Computed values

formula & space group & functional & result \\
\hline
orthorhombic LuB2C & Pbam & r2SCAN meta-GGA & volume 10 Å³ per atom \\
trigonal scandium(III) telluride & P-31c & r2SCAN+rVV10 and r2SCAN & Fröhlich electron-phonon coupling parameter for holes 0.419; binding energy of the hole polaron 12 meV; polaron effective mass mp* (holes) 0.28 m₀; averaged LO-phonon energy ELO 30 meV \\